According to r2SCAN with HSE06's shift, amorphous Ge19Sb19Te62 (remark: a learned potential made the glass; this method failed a lab check: Tauc gap, between like materials) has a calculated Tauc gap of 0.620 eV.
At the r²SCAN level, hexagonal CuZr$_3$Y$_3$Te$_2$ (P$\bar{6}$2m, no. 189) (remark: metallic, and in good metals electrons carry most of the heat) shows a bulk over shear modulus of 1.56, a longitudinal sound speed of 4.76 km/s, a transverse sound speed of 2.80 km/s, a mean sound speed of 3.10 km/s, a Debye temperature of 318 K and a minimum lattice thermal conductivity of 0.68 W/(m K).